First-principles data

## Cu₂La₂O₂TeS [P4mm, No. 99]
r²SCAN results
root-mean-square displacement of La along one axis at 0 K: 0.034 Å
root-mean-square displacement of Cu along one axis at 0 K: 0.060 Å
root-mean-square displacement of O along one axis at 0 K: 0.057 Å
root-mean-square displacement of Te along one axis at 0 K: 0.039 Å
root-mean-square displacement of S along one axis at 0 K: 0.055 Å